[HSE06 + SOC] Ag2CuAsS4 (space group I-4), hole transport: Seebeck coefficient at 300 K (doping 1e+18 per cm³) = 602 μV/K, Seebeck coefficient at 300 K (doping 1e+19 per cm³) = 406 μV/K, Seebeck coefficient at 300 K (doping 1e+20 per cm³) = 223 μV/K, Seebeck coefficient at 300 K (doping 1e+21 per cm³) = 83 μV/K
[r2SCAN + SOC] Ba3CaGe2 (space group Ibam), holes (remark: The undoped crystal's own electrons and holes change the coefficient by 10 μV/K or more up to 10¹⁸ per cm³ at 300 K, up to 10¹⁹ at 600 K and up to 10²⁰ at 900 K, and the second set's often at heavier doping and lower temperature too. Those values, of which some even have their sign reversed, hang on the gap, and on giving electrons and holes the same relaxation time. r2SCAN usually makes a gap too narrow. HSE06 gives these bands a gap of 0.33 eV): Seebeck coefficient at 300 K (doping 1e+18 per cm³) = 299 μV/K, Seebeck coefficient at 300 K (doping 1e+19 per cm³) = 225 μV/K, Seebeck coefficient at 300 K (doping 1e+20 per cm³) = 111 μV/K, Seebeck coefficient at 300 K (doping 1e+21 per cm³) = 31 μV/K
[r2SCAN + SOC] C4H8Li2O8 (space group P-1), hole transport: Seebeck coefficient at 300 K (doping 1e+18 per cm³) = 749 μV/K, Seebeck coefficient at 300 K (doping 1e+19 per cm³) = 551 μV/K, Seebeck coefficient at 300 K (doping 1e+20 per cm³) = 352 μV/K, Seebeck coefficient at 300 K (doping 1e+21 per cm³) = 146 μV/K
[r2SCAN + SOC] Ca2PN3 (space group Cmce), negative charge carriers (e⁻): Seebeck coefficient at 300 K (doping 1e+18 per cm³) = -452 μV/K, Seebeck coefficient at 300 K (doping 1e+19 per cm³) = -260 μV/K, Seebeck coefficient at 300 K (doping 1e+20 per cm³) = -118 μV/K, Seebeck coefficient at 300 K (doping 1e+21 per cm³) = -58 μV/K
[r2SCAN + SOC] Y3CuO6 (space group P-1), negative charge carriers (e⁻) (remark: The undoped crystal's own electrons and holes change the coefficient by 10 μV/K or more up to 10¹⁹ per cm³ at 900 K, and the second set's often at heavier doping and lower temperature too. Those values hang on the gap, and on giving electrons and holes the same relaxation time. r2SCAN usually makes a gap too narrow. HSE06 gives these bands a gap of 2.26 eV): Seebeck coefficient at 300 K (doping 1e+18 per cm³) = -628 μV/K, Seebeck coefficient at 300 K (doping 1e+19 per cm³) = -430 μV/K, Seebeck coefficient at 300 K (doping 1e+20 per cm³) = -238 μV/K, Seebeck coefficient at 300 K (doping 1e+21 per cm³) = -83 μV/K
[HSE06 + SOC] Cs2LiVS4 (space group Fddd), hole transport: Seebeck coefficient at 300 K (doping 1e+18 per cm³) = 639 μV/K, Seebeck coefficient at 300 K (doping 1e+19 per cm³) = 441 μV/K, Seebeck coefficient at 300 K (doping 1e+20 per cm³) = 247 μV/K, Seebeck coefficient at 300 K (doping 1e+21 per cm³) = 79 μV/K
[HSE06 + SOC] YAlS3 (space group Pnma), negative charge carriers (e⁻): Seebeck coefficient at 300 K (doping 1e+18 per cm³) = -605 μV/K, Seebeck coefficient at 300 K (doping 1e+19 per cm³) = -408 μV/K, Seebeck coefficient at 300 K (doping 1e+20 per cm³) = -222 μV/K, Seebeck coefficient at 300 K (doping 1e+21 per cm³) = -83 μV/K
[r2SCAN + SOC] chalcopyrite ZnGeSb2, negative charge carriers (e⁻) (remark: The undoped crystal's own electrons and holes change the coefficient by 10 μV/K or more up to 10¹⁸ per cm³ at 300 K, up to 10¹⁹ at 600 K and up to 10²⁰ at 900 K, and the second set's often at heavier doping and lower temperature too. Those values hang on the gap, and on giving electrons and holes the same relaxation time. r2SCAN usually makes a gap too narrow. HSE06 gives these bands a gap of 0.47 eV): Seebeck coefficient at 300 K (doping 1e+18 per cm³) = -244 μV/K, Seebeck coefficient at 300 K (doping 1e+19 per cm³) = -188 μV/K, Seebeck coefficient at 300 K (doping 1e+20 per cm³) = -89 μV/K, Seebeck coefficient at 300 K (doping 1e+21 per cm³) = -33 μV/K
[HSE06 + SOC] Ca2Mg2As2O (space group I4/mmm), hole transport: Seebeck coefficient at 300 K (doping 1e+18 per cm³) = 518 μV/K, Seebeck coefficient at 300 K (doping 1e+19 per cm³) = 323 μV/K, Seebeck coefficient at 300 K (doping 1e+20 per cm³) = 145 μV/K, Seebeck coefficient at 300 K (doping 1e+21 per cm³) = 64 μV/K
[HSE06 + SOC] CuAu-ordered In0.5Al0.5As, negative charge carriers (e⁻): Seebeck coefficient at 300 K (doping 1e+18 per cm³) = -204 μV/K, Seebeck coefficient at 300 K (doping 1e+19 per cm³) = -67 μV/K, Seebeck coefficient at 300 K (doping 1e+20 per cm³) = -45 μV/K
[r2SCAN + SOC] C10H18CaO5 (space group P-1), hole transport (remark: The holes are so heavy that they may hop rather than move in bands, which the calculation assumes): Seebeck coefficient at 300 K (doping 1e+18 per cm³) = 834 μV/K, Seebeck coefficient at 300 K (doping 1e+19 per cm³) = 636 μV/K, Seebeck coefficient at 300 K (doping 1e+20 per cm³) = 438 μV/K, Seebeck coefficient at 300 K (doping 1e+21 per cm³) = 243 μV/K
[HSE06 + SOC] ReTe2 (space group P-1), hole transport: Seebeck coefficient at 300 K (doping 1e+18 per cm³) = 543 μV/K, Seebeck coefficient at 300 K (doping 1e+19 per cm³) = 346 μV/K, Seebeck coefficient at 300 K (doping 1e+20 per cm³) = 161 μV/K, Seebeck coefficient at 300 K (doping 1e+21 per cm³) = 32 μV/K
[HSE06 + SOC] SiP2O7 (space group P21/c), hole transport: Seebeck coefficient at 300 K (doping 1e+18 per cm³) = 646 μV/K, Seebeck coefficient at 300 K (doping 1e+19 per cm³) = 448 μV/K, Seebeck coefficient at 300 K (doping 1e+20 per cm³) = 253 μV/K, Seebeck coefficient at 300 K (doping 1e+21 per cm³) = 86 μV/K
[r2SCAN + SOC] CdGaSbSe (space group R3m), hole transport (remark: The undoped crystal's own electrons and holes change the coefficient by 10 μV/K or more up to 10¹⁸ per cm³ at 600 K and up to 10¹⁸ at 900 K, and the second set's often at heavier doping and lower temperature too. Those values hang on the gap, and on giving electrons and holes the same relaxation time. r2SCAN usually makes a gap too narrow. HSE06 gives these bands a gap of 0.74 eV): Seebeck coefficient at 300 K (doping 1e+18 per cm³) = 303 μV/K, Seebeck coefficient at 300 K (doping 1e+19 per cm³) = 138 μV/K, Seebeck coefficient at 300 K (doping 1e+20 per cm³) = 61 μV/K
[r2SCAN + SOC] LiSrBS3 (space group Pnma), electrons: Seebeck coefficient at 300 K (doping 1e+18 per cm³) = -510 μV/K, Seebeck coefficient at 300 K (doping 1e+19 per cm³) = -315 μV/K, Seebeck coefficient at 300 K (doping 1e+20 per cm³) = -140 μV/K, Seebeck coefficient at 300 K (doping 1e+21 per cm³) = -50 μV/K
[DFT-HSE06] TmP (space group Fm-3m), holes: Seebeck coefficient at 300 K (doping 1e+18 per cm³) = -6 μV/K, Seebeck coefficient at 300 K (doping 1e+19 per cm³) = -6 μV/K, Seebeck coefficient at 300 K (doping 1e+20 per cm³) = -5 μV/K, Seebeck coefficient at 300 K (doping 1e+21 per cm³) = 15 μV/K
[r2SCAN + SOC] RbPO3 (space group P21/c), negative charge carriers (e⁻): Seebeck coefficient at 300 K (doping 1e+18 per cm³) = -400 μV/K, Seebeck coefficient at 300 K (doping 1e+19 per cm³) = -210 μV/K, Seebeck coefficient at 300 K (doping 1e+20 per cm³) = -67 μV/K
[DFT-HSE06] TmMoO4Cl (space group C2/m), negative charge carriers (e⁻): Seebeck coefficient at 300 K (doping 1e+18 per cm³) = -537 μV/K, Seebeck coefficient at 300 K (doping 1e+19 per cm³) = -340 μV/K, Seebeck coefficient at 300 K (doping 1e+20 per cm³) = -158 μV/K, Seebeck coefficient at 300 K (doping 1e+21 per cm³) = -41 μV/K
[HSE06 + SOC] Ga3PTe3 (space group Cm), electrons: Seebeck coefficient at 300 K (doping 1e+18 per cm³) = -267 μV/K, Seebeck coefficient at 300 K (doping 1e+19 per cm³) = -149 μV/K, Seebeck coefficient at 300 K (doping 1e+20 per cm³) = -78 μV/K
[r2SCAN + SOC] BiAlO3 (space group Pcca), negative charge carriers (e⁻): Seebeck coefficient at 300 K (doping 1e+18 per cm³) = -386 μV/K, Seebeck coefficient at 300 K (doping 1e+19 per cm³) = -197 μV/K, Seebeck coefficient at 300 K (doping 1e+20 per cm³) = -61 μV/K
[r2SCAN + SOC] Sr3Ag2Sc2O5S2 (space group I4/mmm), hole transport: Seebeck coefficient at 300 K (doping 1e+18 per cm³) = 620 μV/K, Seebeck coefficient at 300 K (doping 1e+19 per cm³) = 422 μV/K, Seebeck coefficient at 300 K (doping 1e+20 per cm³) = 225 μV/K, Seebeck coefficient at 300 K (doping 1e+21 per cm³) = 50 μV/K
[HSE06 + SOC] Cd2Zn2Te3Se (space group C2), hole transport: Seebeck coefficient at 300 K (doping 1e+18 per cm³) = 430 μV/K, Seebeck coefficient at 300 K (doping 1e+19 per cm³) = 248 μV/K, Seebeck coefficient at 300 K (doping 1e+20 per cm³) = 109 μV/K, Seebeck coefficient at 300 K (doping 1e+21 per cm³) = 32 μV/K
[HSE06 + SOC] monoclinic ZnWO4, negative charge carriers (e⁻): Seebeck coefficient at 300 K (doping 1e+18 per cm³) = -544 μV/K, Seebeck coefficient at 300 K (doping 1e+19 per cm³) = -347 μV/K, Seebeck coefficient at 300 K (doping 1e+20 per cm³) = -166 μV/K, Seebeck coefficient at 300 K (doping 1e+21 per cm³) = -54 μV/K
[HSE06 + SOC] Mg3Se2S (space group Cc), hole transport: Seebeck coefficient at 300 K (doping 1e+18 per cm³) = 611 μV/K, Seebeck coefficient at 300 K (doping 1e+19 per cm³) = 415 μV/K, Seebeck coefficient at 300 K (doping 1e+20 per cm³) = 235 μV/K, Seebeck coefficient at 300 K (doping 1e+21 per cm³) = 93 μV/K